At the the study of a defect (r2SCAN+rVV10, against HSE06's band edges) level, hydrogen at an interstitial site in NaLaPo₂ (Fd3̄m) shows a defect's formation energy in mid-gap, under the growth that favours it of 1.36 eV.

At the the study of a defect (r2SCAN+rVV10, against HSE06's band edges) level, hydrogen at an interstitial site in PbI₂ (Pnnm) shows a defect's formation energy in mid-gap, under the growth that favours it of 1.75 eV.

According to the study of a defect (r2SCAN, against HSE06's band edges), interstitial H in CuAlTe2 (Pmc21) has a defect's formation energy in mid-gap, under the growth that favours it of 1.36 eV.

At the the study of a defect (r2SCAN, against HSE06's band edges) level, nitrogen on the oxygen site in K₂Cd₂O₃ (P2₁/c) shows a defect's formation energy in mid-gap, under the growth that favours it of 2.97 eV and a defect's classical barrier to capture of 0.57 eV.

According to the study of a defect (r2SCAN, against HSE06's band edges), hydrogen at an interstitial site in K₂Re₃Se₆ (C2/c) has a defect's formation energy in mid-gap, under the growth that favours it of 1.53 eV and a formation energy of interstitial H⁺ at the valence-band top of 0.55 eV.

According to the study of a defect (r2SCAN, against HSE06's band edges, with one trapped carrier's self-interaction removed), calcium on the sodium site in Na₂ZnF₄ (Pbca) has a defect's formation energy in mid-gap, under the growth that favours it of -0.29 eV.

At the the study of a defect (r2SCAN, against HSE06's band edges) level, a hydrogen-site vacancy in CaH(BH₄) (Pmn2₁) shows a defect's formation energy in mid-gap, under the growth that favours it of 1.42 eV.

At the the study of a defect (r2SCAN, against HSE06's band edges) level, thallium on the lead site in Pb₄PtZr₃O₁₂ (R3c) shows a defect's formation energy in mid-gap, under the growth that favours it of 0.52 eV and a defect's classical barrier to capture of 0.11 eV.

According to the study of a defect (r2SCAN+rVV10, against HSE06's band edges), hydrogen at an interstitial site in NaLaTe₂ (R3̄m) has a defect's formation energy in mid-gap, under the growth that favours it of 1.66 eV.

According to the study of a defect (r2SCAN+rVV10, against HSE06's band edges), hydrogen at an interstitial site in LiAsSe₂ (Cc) has a defect's formation energy in mid-gap, under the growth that favours it of 1.06 eV.